crystal; symmetry; method; static dielectric constant ε0
Ba2Sn3PbO6; P1; r2SCAN; 13.3
Mg2CdS3; Cc; PBEsol; 7.5